Simulation summary

Compound  Symmetry  Case  Method  Remark  Result  expt.
Li₃Mg₂TaO₆  C2/m  -  HSE06  -  calculated energy band gap 6.0 eV  -
CaAgZn₂F₈  I-4m2  -  r²SCAN shifted to the HSE06 gap  -  calculated E_onset − E_g 0.07 eV; direct absorption onset at α = 10 μm⁻¹ 2.66 eV; α_dir(589 nm) 0.00 per μm; ideal PCE at 0.5 μm absorber thickness (direct transitions only) 8.1 %  -
MnS (manganese monosulfide)  Ibam  -  r2SCAN  -  E_form -1.0 eV/atom  MnS (α (alabandite), Fm-3m): formation enthalpy = -205 kJ/mol (298.15 K)
Cu₂Hg₂SF₆  Fd-3m  -  r2SCAN  -  saturation magnetization 0.15 T; spin polarization at the Fermi level -100 %  -
ScRhSi₂  Pnma  -  r2SCAN  -  high-frequency edge of the phonon DOS 433 cm-1; arithmetic mean of the phonon frequencies 250 cm-1; Θ_D from the first moment of the phonon DOS 480 K; largest phonon band gap 0 cm-1; ZPVE 46.6 meV atom⁻¹; gravimetric heat capacity at constant volume (298 K) 0.429 J/(g K)  -
ordered Mg₀.₅Zn₀.₅Se  P3m1  conduction electrons  r²SCAN + SOC  -  Seebeck coefficient S at T = 600 K and doping concentration 1e+18 cm⁻³ -355 μV K⁻¹; Seebeck coefficient S at T = 600 K and doping concentration 1e+19 cm⁻³ -171 μV K⁻¹; Seebeck coefficient S at T = 600 K and doping concentration 1e+20 cm⁻³ -53 μV K⁻¹  -
SrBPO₅ (strontium borophosphate)  P3₁21  -  r2SCAN  -  average QTAIM charge of Sr 1.72 e; average QTAIM charge of B 2.45 e; average QTAIM charge of P 3.88 e; average QTAIM charge of O -1.61 e  -
Ag₂Ga₂Te₃Se  C2  -  r²SCAN+rVV10 with HSE06 band edges  -  p-type pinning level above the valence band edge -0.21 eV; n-type pinning energy below the conduction band minimum 0.49 eV  -
LiSrPdF₆  C2  -  r2SCAN  -  Pd magnetic moment 0.61 Bohr magnetons  -
CaY₃Mg₄  P4/mmm  -  r2SCAN  -  L* (CIELAB colour) 77; a* (CIELAB colour) 2; color parameter b* 1; C*_ab 2  -
warwickite-type CoFeO(BO₃)  -  -  r²SCAN+U shifted to the HSE06 gap  -  calculated E_onset − E_g 0.61 eV; direct absorption onset at α = 10 μm⁻¹ 3.15 eV; α_dir(589 nm) 0.00 per μm; ideal PCE at 0.5 μm absorber thickness (direct transitions only) 6.8 %  -
Pm-3m ScF3(110) on P63/mmc MoSe2(0001)  -  -  r²SCAN+rVV10 with HSE06 band edges  -  VBO (ScF₃ − MoSe₂) -7.63 eV; CBO (ScF₃ − MoSe₂) -0.236 eV  -
amorphous Zr36Hf34La30 oxide  -  -  r²SCAN with HSE06's shift  a learned potential made the glass  calculated Tauc-plot optical bandgap 5.250 eV; RI at 633 nm 2.101  -
C8H18N2NiS2  Pc  -  r²SCAN+rVV10  -  mean Bader atomic volume of nitrogen 7.9 Å3; mean Bader atomic volume of hydrogen 6.4 Å3; mean Bader atomic volume of nickel 13.9 Å3; mean Bader atomic volume of carbon 8.2 Å3; mean Bader atomic volume of sulfur 28.6 Å3  -
Sr2PdZn3Ga4  P-4m2  -  r2SCAN  -  number of 4p electrons per gallium atom in filled states 2.8; normalized first moment of the occupied Ga 4p projected density of states about E_F -2.48 eV  -
ScGa₅Al  P4/mmm  -  r2SCAN  -  electronic DOS at the Fermi energy 0.34 per eV per atom  -
In₄NAs₃  Amm2  -  SevenNet-0 (machine-learned potential)  -  volume per atom 26 Å^3/atom  -
Ti₂RuCu  P4/mmm  -  r2SCAN  -  real part of the dielectric function at 633 nm 3.5; ε_2 at 633 nm 21  -
BiCu₂Br₆  C2/m  -  r²SCAN+rVV10  -  shortest Cu–Br distance 2.36 Å; shortest Bi–Br distance 2.87 Å  -
RbGdZnS₃  Cmcm  -  r²SCAN+rVV10 shifted to the HSE06 gap  -  static index of refraction (electronic only) 2.18; ion-clamped dielectric constant 4.75; real part of the complex refractive index at 589 nm 2.27; birefringence in the long-wavelength limit 0.111; birefringence at 589 nm 0.133; reciprocal dispersive power 17  -
TlAgAcCl₅  C2/c  -  r²SCAN+rVV10  -  number of 6s electrons per thallium atom in filled states 1.9; Tl 6s-band center vs. VBM (occupied states) -3.27 eV; number of 6p electrons per thallium atom in filled states 0.7; number of 4d electrons per silver atom in filled states 9.9; Ag 4d-band center vs. VBM (occupied states) -1.72 eV; number of 6d electrons per actinium atom in filled states 1.5  -
CsPmMgTe₃  P2₁/m  -  r²SCAN+rVV10 shifted to the HSE06 gap  -  static index of refraction (electronic only) 2.37; ion-clamped dielectric constant 5.62; real part of the complex refractive index at 589 nm 2.62; birefringence in the long-wavelength limit 0.136; birefringence at 589 nm 0.251; direct absorption onset at α = 1 μm⁻¹ 2.64 eV  -
Mn₄CuGaC₂  P-6m2  -  r²SCAN + SOC  -  orbital moment of Cu for c-axis magnetisation 0.013 Bohr magnetons; Cu orbital moment for magnetization along the a axis 0.013 Bohr magnetons  -
NaSr2Pb2B3N6  Fmmm  -  HSE12  -  effective mass of electrons 0.44 m0  -